LaNi$_{3}$Si$_{2}$ (P6/mmm) by DFT-r2SCAN => net moment 0.00 μB per formula unit
Li$_{2}$NH (Pnma) by DFT-r2SCAN => net moment per formula unit 0.00 μB
IrTe$_{2}$ (Pnnm) by vdW-DF-cx => magnetic moment 0.00 μB/formula unit
Ta8MoGa2Sn (Cccm) by DFT-PBEsol => net magnetic moment 0.00 μB per formula unit
AuSb (Fm-3m) by DFT-r2SCAN => net magnetic moment per formula unit 0.00 μB
MoS$_{2}$ (Cm) by DFT-PBE => magnetic moment 0.00 μB/formula unit
CaRu$_{2}$Ge$_{2}$ (I4/mmm) by DFT-PBE => total spin moment 0.00 μB/formula unit
MgMnCr$_{4}$O$_{8}$ (I-4m2) by DFT-r2SCAN (remark: another spin order may be lower) => magnetic moment 5.00 μB/formula unit
Cu$_{6}$Sn$_{5}$ (C2/m) by DFT-PBEsol => magnetic moment 0.00 μB per formula unit
AgCuInGaTe4 (I-4) by r2SCAN+rVV10 => total spin moment 0.00 μB/formula unit
La$_{2}$CoAlO$_{6}$ (P4/mmm) by rSCAN (remark: another spin order may be lower) => magnetic moment per formula unit 1.99 μB
Zr$_{2}$Mn$_{5}$Sn$_{3}$ (P4/nmm) by DFT-r2SCAN (remark: the magnetic order is undecided) => net magnetic moment per formula unit 6.89 μB
CrBi$_{3}$Se$_{6}$S$_{2}$ (C2/m) by rev-vdW-DF2 (remark: doubtful: it relaxed to a cell whose proportions differ from the given one's by over 8%; another spin order may be lower) => magnetic moment per formula unit 1.28 μB
Ni$_{11}$B$_{8}$ (Pbam) by DFT-r2SCAN => magnetic moment per formula unit 0.00 μB
magnesiochromite (MgCr$_{2}$O$_{4}$) by AM05 (remark: not the ground state) => magnetic moment 6.00 μB/formula unit
Nd$_{2}$BiO$_{2}$ (I4/mmm) by DFT-r2SCAN (remark: other calculations of this phase find no net moment) => magnetic moment 6.32 μB per formula unit
ZrVN$_{2}$ (Pmma) by DFT-HSE06 (remark: another spin order may be lower) => magnetic moment 1.38 μB per formula unit
Rb$_{3}$NiO$_{2}$ (P4$_{2}$/mnm) by DFT-r2SCAN => magnetic moment per formula unit 1.00 μB
OsNiF6 (R-3) by DFT-HSE06 (remark: other calculations of this phase find no net moment) => total spin moment per formula unit 4.0 μB
ZnIr2Se4 (Fd-3m) by DFT-r2SCAN => total magnetic moment 0.00 μB per formula unit
Y$_{2}$RuO$_{7}$ (P4/mbm) by r2SCAN+rVV10 => net magnetic moment 0.02 μB/formula unit
La$_{2}$BiI$_{2}$ (P-3m1) by r2SCAN+rVV10 => total spin moment 0.00 μB per formula unit
Cu2MoBr6 (R-3) by optB86b-vdW => total spin moment 2.00 μB per formula unit
TiWTe$_{4}$ (P2$_{1}$/m) by r2SCAN+rVV10 => total spin moment per formula unit 0.00 μB
ScPtAl (Pnma) by DFT-r2SCAN => magnetic moment 0.00 μB/formula unit
CaNdNiTaO$_{6}$ (P-1) by r2SCAN+U (remark: 4f moments left out) => total magnetic moment 0.00 μB/formula unit
YSiBO$_{5}$ (P3$_{1}$21) by DFT-r2SCAN => net magnetic moment 0.00 μB per formula unit
CoPt5 (P4/mmm) by DFT-r2SCAN => total magnetic moment per formula unit 4.07 μB
GaSnTaO$_{6}$ (P6$_{3}$22) by r2SCAN+rVV10 => total spin moment 0.00 μB per formula unit
Zn$_{2}$ScSbO$_{6}$ (R3) by DFT-HSE06 => total magnetic moment 0.00 μB per formula unit
TaSe$_{2}$ (Pnma) by DFT-PBE => net moment per formula unit 0.00 μB
LiSrSi$_{3}$ (I4mm) by DFT-r2SCAN => net magnetic moment 0.00 μB/formula unit